Within r2SCAN, Au1 I4 K1 O12 (#1) is found to have a cell volume V (Z = 1) of 298.8 Å³.
Within MS0, Cd1 Hg1 S6 Zn4 (#156) is found to have a cell volume V of 260.5 Å³, a number of formula units Z of 1 and a volume per atom of 21.71 Å³.